First-principles data

Formula; Symmetry; Case; Method; Peak power factor with electrons at 600 K for 10 fs [μW/(cm K²)]; Peak power factor with holes at 600 K for 10 fs [μW/(cm K²)]
RbTaCl6; #216; temperature: 600, doping: 21; a relaxation time of 10 fs in r2SCAN with spin-orbit coupling; 24.4; 39.2
SrMgAsH; P3m1; temperature: 600, doping: 20; a relaxation time of 10 fs in r2SCAN with spin-orbit coupling; 48.2; 8.5